Simulation summary

We ran r²SCAN+rVV10 on IrSr₂O₅ in Pnma, no. 62 and found that its conventional cell volume is 426.2 Å³ and its number of atoms in the cell is 32.